a Cu2YGe2(112) slab (I4/mmm, tetragonal) was studied in r²SCAN, where its surface energy equals 1.28 J/m².